Computed values

Formula; Symmetry; Case; Method; Result
ScTiN₂; R3̄m; -; r²SCAN with the coupling to phonons; linear specific heat coefficient γel (r2SCAN, incl. any SOC correction) 4.50 mJ/(mol K²)
Hf₃IrN; Cmcm; -; Eliashberg theory (on r²SCAN's linear response, with PBEsol's spin-orbit correction); "linear specific heat coefficient γel (r2SCAN, incl. any SOC correction) 6.29 mJ/(mol K²); superconducting transition temperature from anisotropic Eliashberg theory in r2SCAN, including any correction for spin-orbit coupling 0.2 K; electron-phonon mass enhancement parameter λ 0.36; superconducting Tc within the isotropic approximation to Eliashberg theory 0.0 K; r2SCAN λ⟨ω²⟩ with spin-orbit correction where applied 165 meV²; logarithmic moment ω_log of the Eliashberg spectral function at the r2SCAN level, after any spin-orbit correction 15.2 meV"
TiW₃; Fm3̄m; -; Eliashberg theory (on r²SCAN's linear response, with PBEsol's spin-orbit correction); "linear specific heat coefficient γel (r2SCAN, incl. any SOC correction) 10.48 mJ/(mol K²); superconducting transition temperature from anisotropic Eliashberg theory in r2SCAN, including any correction for spin-orbit coupling 0.2 K; electron-phonon mass enhancement parameter λ 0.37; superconducting Tc within the isotropic approximation to Eliashberg theory 0.2 K; clean-limit λL (r2SCAN, SOC-corrected where applicable) 32 nm; coherence length ξ of the defect-free superconductor from r2SCAN, with any correction for spin-orbit interaction 3858 nm"
CaAl₃; P6₃/mmc; spin-orbit: if heavy; r²SCAN with the coupling to phonons; linear specific heat coefficient γel (r2SCAN, incl. any SOC correction) 6.76 mJ/(mol K²)